{"formula": "La2RuRh3Si4", "sg": "No. 115", "xc": "r2SCAN", "La 5d partial density of states at the Fermi level per eV per La atom": 0.54, "La 4f partial density of states at the Fermi level per eV per La atom": 0.066, "Ru 4d partial density of states at the Fermi level per eV per Ru atom": 0.40, "Rh 4d partial density of states at the Fermi level per eV per Rh atom": 0.29, "Si 3p partial density of states at the Fermi level per eV per Si atom": 0.20}
{"formula": "ZnGaCr4S8", "sg": "No. 216", "xc": "r2SCAN", "Zn 3d partial density of states at the Fermi level per eV per Zn atom": 0.005, "Ga 4s partial density of states at the Fermi level per eV per Ga atom": 0.17, "Ga 4p partial density of states at the Fermi level per eV per Ga atom": 0.20, "Cr 3d partial density of states at the Fermi level per eV per Cr atom": 0.71, "S 3p partial density of states at the Fermi level per eV per S atom": 0.12}
{"formula": "Ba4YBi3O12", "sg": "No. 229", "xc": "r2SCAN", "Ba 5d partial density of states at the Fermi level per eV per Ba atom": 0.002, "Y 4d partial density of states at the Fermi level per eV per Y atom": 0.15, "Bi 6s partial density of states at the Fermi level per eV per Bi atom": 0.33, "Bi 6p partial density of states at the Fermi level per eV per Bi atom": 0.052, "O 2p partial density of states at the Fermi level per eV per O atom": 0.19}
{"formula": "Ag3Zn4Ga2", "sg": "No. 156", "xc": "r2SCAN", "Ag 4d partial density of states at the Fermi level per eV per Ag atom": 0.043, "Zn 3d partial density of states at the Fermi level per eV per Zn atom": 0.006, "Ga 4s partial density of states at the Fermi level per eV per Ga atom": 0.10, "Ga 4p partial density of states at the Fermi level per eV per Ga atom": 0.32}
{"formula": "Na3Sc2PaTe6", "sg": "C2/m", "xc": "r2SCAN+rVV10", "Sc 3d partial density of states at the Fermi level per eV per Sc atom": 1.51, "Pa 6d partial density of states at the Fermi level per eV per Pa atom": 0.68, "Pa 5f partial density of states at the Fermi level per eV per Pa atom": 2.22, "Te 5s partial density of states at the Fermi level per eV per Te atom": 0.005, "Te 5p partial density of states at the Fermi level per eV per Te atom": 0.052}
{"formula": "Fe14CoSi", "sg": "No. 65", "xc": "r2SCAN", "Fe 3d partial density of states at the Fermi level per eV per Fe atom": 0.49, "Co 3d partial density of states at the Fermi level per eV per Co atom": 0.24, "Si 3p partial density of states at the Fermi level per eV per Si atom": 0.25}
{"formula": "V", "sg": "No. 227", "xc": "r2SCAN", "V 3d partial density of states at the Fermi level per eV per V atom": 1.30}
{"formula": "PdPt4Au4", "sg": "No. 139", "xc": "r2SCAN", "Pd 4d partial density of states at the Fermi level per eV per Pd atom": 0.71, "Pt 5d partial density of states at the Fermi level per eV per Pt atom": 1.22, "Au 5d partial density of states at the Fermi level per eV per Au atom": 0.24}
{"formula": "NbCuSn", "sg": "Pnma", "xc": "r2SCAN", "Nb 4d partial density of states at the Fermi level per eV per Nb atom": 0.25, "Cu 3d partial density of states at the Fermi level per eV per Cu atom": 0.025, "Sn 5s partial density of states at the Fermi level per eV per Sn atom": 0.004, "Sn 5p partial density of states at the Fermi level per eV per Sn atom": 0.033}
{"formula": "TiRh2Cu", "sg": "P4/mmm", "xc": "r2SCAN", "Ti 3d partial density of states at the Fermi level per eV per Ti atom": 0.43, "Rh 4d partial density of states at the Fermi level per eV per Rh atom": 1.22, "Cu 3d partial density of states at the Fermi level per eV per Cu atom": 0.58}
{"formula": "Zr3AuAl3Si2", "sg": "P-62m", "xc": "r2SCAN", "Zr 4d partial density of states at the Fermi level per eV per Zr atom": 1.37, "Au 5d partial density of states at the Fermi level per eV per Au atom": 0.076, "Al 3p partial density of states at the Fermi level per eV per Al atom": 0.13, "Si 3p partial density of states at the Fermi level per eV per Si atom": 0.085}
{"formula": "Sc2Pt2Au", "sg": "No. 127", "xc": "r2SCAN", "Sc 3d partial density of states at the Fermi level per eV per Sc atom": 0.90, "Pt 5d partial density of states at the Fermi level per eV per Pt atom": 0.16, "Au 5d partial density of states at the Fermi level per eV per Au atom": 0.062}
{"formula": "Pd6Cu2In", "sg": "No. 12", "xc": "r2SCAN", "Pd 4d partial density of states at the Fermi level per eV per Pd atom": 0.66, "Cu 3d partial density of states at the Fermi level per eV per Cu atom": 0.16, "In 5s partial density of states at the Fermi level per eV per In atom": 0.11, "In 5p partial density of states at the Fermi level per eV per In atom": 0.20}
{"formula": "MgAgAl3", "sg": "P-1", "xc": "r2SCAN", "Ag 4d partial density of states at the Fermi level per eV per Ag atom": 0.055, "Al 3p partial density of states at the Fermi level per eV per Al atom": 0.29}
{"formula": "MgRhAl11", "sg": "No. 12", "xc": "r2SCAN", "Rh 4d partial density of states at the Fermi level per eV per Rh atom": 0.37, "Al 3p partial density of states at the Fermi level per eV per Al atom": 0.24}
{"formula": "Sr2Au2Bi", "sg": "No. 71", "xc": "r2SCAN+rVV10", "Sr 4d partial density of states at the Fermi level per eV per Sr atom": 0.40, "Au 5d partial density of states at the Fermi level per eV per Au atom": 0.045, "Bi 6s partial density of states at the Fermi level per eV per Bi atom": 0.056, "Bi 6p partial density of states at the Fermi level per eV per Bi atom": 0.30}
{"formula": "UNbB4", "sg": "No. 191", "xc": "r2SCAN", "U 6d partial density of states at the Fermi level per eV per U atom": 0.25, "U 5f partial density of states at the Fermi level per eV per U atom": 1.27, "Nb 4d partial density of states at the Fermi level per eV per Nb atom": 0.43, "B 2p partial density of states at the Fermi level per eV per B atom": 0.055}
{"formula": "Cr3Ga", "sg": "No. 225", "xc": "r2SCAN", "Cr 3d partial density of states at the Fermi level per eV per Cr atom": 0.16, "Ga 4s partial density of states at the Fermi level per eV per Ga atom": 0.030, "Ga 4p partial density of states at the Fermi level per eV per Ga atom": 0.049}
{"formula": "Pt6InAs", "sg": "No. 123", "xc": "r2SCAN", "Pt 5d partial density of states at the Fermi level per eV per Pt atom": 0.66, "In 5s partial density of states at the Fermi level per eV per In atom": 0.012, "In 5p partial density of states at the Fermi level per eV per In atom": 0.061, "As 4s partial density of states at the Fermi level per eV per As atom": 0.098, "As 4p partial density of states at the Fermi level per eV per As atom": 0.44}
{"formula": "K4Ag3F10", "sg": "No. 139", "xc": "r2SCAN", "Ag 4d partial density of states at the Fermi level per eV per Ag atom": 0.76, "F 2p partial density of states at the Fermi level per eV per F atom": 0.16}
{"formula": "Sc2Zn5Al", "sg": "No. 38", "xc": "r2SCAN", "Sc 3d partial density of states at the Fermi level per eV per Sc atom": 0.98, "Zn 3d partial density of states at the Fermi level per eV per Zn atom": 0.012, "Al 3p partial density of states at the Fermi level per eV per Al atom": 0.34}
{"formula": "Au2Ga", "sg": "No. 36", "xc": "r2SCAN", "Au 5d partial density of states at the Fermi level per eV per Au atom": 0.052, "Ga 4s partial density of states at the Fermi level per eV per Ga atom": 0.071, "Ga 4p partial density of states at the Fermi level per eV per Ga atom": 0.20}
{"formula": "MgZr6N", "sg": "No. 2", "xc": "r2SCAN", "Zr 4d partial density of states at the Fermi level per eV per Zr atom": 0.84, "N 2p partial density of states at the Fermi level per eV per N atom": 0.067}
{"formula": "CuSnSbTe3", "sg": "No. 11", "xc": "r2SCAN+rVV10", "Te 5p partial density of states at the Fermi level per eV per Te atom": 0.16}